Simulation summary

Calculations on BaIrSn (C2/m) with r²SCAN yield a plasma frequency of 2.40 eV, a rms Fermi velocity of 3.96 ×10⁵ m/s, a resistivity times mean free path of 37.5 ×10⁻¹⁶ Ω m², a lowest plasma frequency of 1.11 eV, a highest plasma frequency of 3.63 eV and a resistivity times mean free path along best axis of 17.9 ×10⁻¹⁶ Ω m².

With r²SCAN, we obtain for Mg4Ni5Sn6 (R3m) a plasma frequency of 5.92 eV, a rms Fermi velocity of 7.47 ×10⁵ m/s, a resistivity times mean free path of 10.7 ×10⁻¹⁶ Ω m², a lowest plasma frequency of 5.28 eV, a highest plasma frequency of 6.21 eV and a resistivity times mean free path along best axis of 9.69 ×10⁻¹⁶ Ω m².

Calculations on Hf3Ni3PdAs4 (Pm) with r²SCAN yield a plasma frequency of 0.98 eV, a rms Fermi velocity of 2.63 ×10⁵ m/s, a resistivity times mean free path of 142 ×10⁻¹⁶ Ω m², a lowest plasma frequency of 0.79 eV, a highest plasma frequency of 1.14 eV and a resistivity times mean free path along best axis of 100 ×10⁻¹⁶ Ω m².

Calculations on La2Y3Mg (P-1) with r²SCAN yield a plasma frequency of 1.85 eV, a rms Fermi velocity of 1.90 ×10⁵ m/s, a resistivity times mean free path of 30.1 ×10⁻¹⁶ Ω m², a lowest plasma frequency of 1.59 eV, a highest plasma frequency of 1.99 eV and a resistivity times mean free path along best axis of 26.4 ×10⁻¹⁶ Ω m².

With r²SCAN, we obtain for Ca3PtCu (Pmmn) a plasma frequency of 3.92 eV, a rms Fermi velocity of 5.49 ×10⁵ m/s, a resistivity times mean free path of 18.4 ×10⁻¹⁶ Ω m², a lowest plasma frequency of 3.00 eV, a highest plasma frequency of 4.69 eV and a resistivity times mean free path along best axis of 13.3 ×10⁻¹⁶ Ω m².

With r²SCAN, we obtain for Hf4MnIn3 (P4/mmm) a plasma frequency of 4.18 eV, a rms Fermi velocity of 5.12 ×10⁵ m/s, a resistivity times mean free path of 15.9 ×10⁻¹⁶ Ω m², a lowest plasma frequency of 2.54 eV, a highest plasma frequency of 4.79 eV and a resistivity times mean free path along best axis of 12.3 ×10⁻¹⁶ Ω m².

With r²SCAN, we obtain for La2Zn12Al5 (R-3m) a plasma frequency of 4.18 eV, a rms Fermi velocity of 5.74 ×10⁵ m/s, a resistivity times mean free path of 17.6 ×10⁻¹⁶ Ω m², a lowest plasma frequency of 4.13 eV, a highest plasma frequency of 4.29 eV and a resistivity times mean free path along best axis of 16.5 ×10⁻¹⁶ Ω m².

Calculations on Ca3YGa4 (P4/mmm) with r²SCAN yield a plasma frequency of 5.24 eV, a rms Fermi velocity of 7.21 ×10⁵ m/s, a resistivity times mean free path of 14.1 ×10⁻¹⁶ Ω m², a lowest plasma frequency of 5.16 eV, a highest plasma frequency of 5.28 eV and a resistivity times mean free path along best axis of 14.0 ×10⁻¹⁶ Ω m².

With r²SCAN, we obtain for Sr2Ag4AuZn3 (P-4m2) a plasma frequency of 5.37 eV, a rms Fermi velocity of 7.51 ×10⁵ m/s, a resistivity times mean free path of 13.7 ×10⁻¹⁶ Ω m², a lowest plasma frequency of 4.63 eV, a highest plasma frequency of 5.70 eV and a resistivity times mean free path along best axis of 12.2 ×10⁻¹⁶ Ω m².

With r²SCAN, we obtain for CaPdZn2Ga (Imm2) a plasma frequency of 6.04 eV, a rms Fermi velocity of 7.95 ×10⁵ m/s, a resistivity times mean free path of 11.4 ×10⁻¹⁶ Ω m², a lowest plasma frequency of 5.47 eV, a highest plasma frequency of 6.46 eV and a resistivity times mean free path along best axis of 9.95 ×10⁻¹⁶ Ω m².

With r2SCAN+rVV10, we obtain for SrAg2InSe4 (I-42m) a plasma frequency of 2.58 eV, a rms Fermi velocity of 5.32 ×10⁵ m/s, a resistivity times mean free path of 41.5 ×10⁻¹⁶ Ω m², a lowest plasma frequency of 0.46 eV, a highest plasma frequency of 3.14 eV and a resistivity times mean free path along best axis of 28.2 ×10⁻¹⁶ Ω m².

Calculations on MnNi12Zn3 (P4/mmm) with r²SCAN yield a plasma frequency of 4.47 eV, a rms Fermi velocity of 3.47 ×10⁵ m/s, a resistivity times mean free path of 10.3 ×10⁻¹⁶ Ω m², a lowest plasma frequency of 4.05 eV, a highest plasma frequency of 4.66 eV and a resistivity times mean free path along best axis of 9.38 ×10⁻¹⁶ Ω m².